DFT results

compound	symmetry	system	method	remark	result
CsPaAs2	R-3m	-	r2SCAN+rVV10 shifted to the HSE06 gap	-	ordinary index no at 589 nm (E ⊥ c) 5.72; nc(589 nm) 3.35
GaAs	-	selenium–vacancy pair moving on the arsenic sublattice, +2 charge state	RPA+ on HSE06's orbitals	The guest and the vacancy have formal charges of one sign, so they may repel, and be kept together only by the definition; The program warned of gap_may_close; this method missed its lab check	migration energy Em for 3D transport 2.35 eV
SnGaY4O	Cmcm	-	r2SCAN	-	E_f -1.39 eV/atom
Nb2Co2Ga	P4/mbm	-	MACE-MPA-0 (machine-learned potential)	-	arithmetic mean of the Voigt and Reuss shear moduli 59.90 GPa; VRH Young's modulus 163.2 GPa; second-order elastic constant C11 263.5 GPa; second-order elastic constant C12 153.8 GPa; second-order elastic constant C13 178.5 GPa; second-order elastic constant C33 234.9 GPa
PaCe6O12	R-3	-	r2SCAN+U	-	Ce 5d contribution to N(EF) in states per eV per Ce atom 0.017; Ce 4f contribution to N(EF) in states per eV per Ce atom 2.97; Pa 6d contribution to N(EF) in states per eV per Pa atom 0.027; Pa 5f contribution to N(EF) in states per eV per Pa atom 0.068; O 2p contribution to N(EF) in states per eV per O atom 0.016
Al4Ir5Nb	P4/mmm	-	HSE06	-	E_f -1.10 eV/atom
CdHg4MgLi2	R-3m	-	r2SCAN	-	dip position in the reflection spectrum 600 nm; reflectivity at the bottom of the spectral dip 77 %
Al6AuCuY2	P4mm	-	r2SCAN	-	E_f -0.57 eV/atom
Al4NiLaGe2	R-3m	neutral lanthanum-site vacancy, 32-atom cell, from the pure elements	rev-vdW-DF2	doubtful: it includes the strain energy of another functional's geometry	defect formation enthalpy ΔHf 3.93 eV
MoSbO4	P-421m	-	r2SCAN+U	-	energy of the lowest non-altermagnetic order relative to the lowest altermagnetic order -2.0 meV per magnetic atom
SnCu3O4	Cm	-	r2SCAN	-	Cu–O nearest-neighbor distance 1.86 angstrom; Sn–O nearest-neighbor distance 1.96 angstrom
CaF2	P-62m	neutral hydrogen interstitial defect, 27-atom cell	SOGGA	-	total spin moment per cell 1 μ_B; max. atomic spin moment ms 0.275 μ_B
SrBiBS4	C2/m	-1.2% biaxial strain in the (100) plane	HSE06	-	calculated band gap Eg 2.49 eV
Pnma SrZrO3(001) on Pnma GdScO3(001)	-	-	r2SCAN+rVV10	-	work of separation per unit area 3.17 J/m2; d_min (film–substrate) 2.07 angstrom
quartz (SiO2)	P3221	lithium–sulfur complex (Li(i)–S(O))	r2SCAN	S_O–Li_i(+1) is lower with its parts further apart; the host may rearrange around S_O–Li_i(0)	metastable transition level ε(0/+) measured from the VBM 5.87 eV
NiV	P4/mmm	-	HISS	-	average DOS within approximately ±0.2 eV of the Fermi level 0.552 states/eV per atom; average Fermi velocity 5.755 10⁵ m/s; arithmetic mean of the Voigt and Reuss shear moduli 96.83 GPa; VRH Young's modulus 255.7 GPa; second-order elastic constant C11 473.5 GPa; second-order elastic constant C12 88.63 GPa
N	R-3c	-	r2SCAN+rVV10	-	m*_DOS (electrons) 11 m₀; conduction band effective density of states Nc at 300 K 9.6e+20 per cm³; energy difference between the first and second conduction bands 0.08 eV; hole mass 8.0 m₀; valence-band density-of-states effective mass 7.2 m₀; effective density of states in the valence band at 300 K 4.9e+20 per cm³
tongbaite (Cr3C2)	-	-	r2SCAN	-	Cr 3d electron count per atom (filled states) 5.0; occupied Cr 3d band centre relative to EF -2.94 eV; C 2p electron count per atom (filled states) 3.3; occupied C 2p band centre relative to EF -4.88 eV
ZrCl3	P63/mcm	-	HSE06	-	calculated band gap Eg 0.00 eV
Pu3KCs2O12	R-3m	-	r2SCAN+U	-	net magnetic moment μ 0.06 Bohr magnetons per atom
Rh4InS8	F-43m	-	r2SCAN	-	occupied S 3p band centre relative to EF -3.31 eV
Ru3MnY2	P63/mmc	-	r2SCAN	-	bare plasma frequency ωpl 3.41 eV; vF,rms 3.27 ×10⁵ m/s; product of resistivity and mean free path 15.8 ×10⁻¹⁶ Ω m²; minimum plasma frequency 2.10 eV; maximum Drude plasma frequency 3.91 eV; ρλ product along the best axis 12.6 ×10⁻¹⁶ Ω m²
Ta5Nb2Pt	C2/m	-	r2SCAN	-	Ta 5d contribution to N(EF) in states per eV per Ta atom 0.69; Nb 4d contribution to N(EF) in states per eV per Nb atom 0.75; Pt 5d contribution to N(EF) in states per eV per Pt atom 0.30
Pd2Y2O7	Fd-3m	-	r2SCAN	-	calculated density 6.40 g/cm³; ΔE vs. competing phases -116 meV/atom; atomization energy per atom 5.44 eV/atom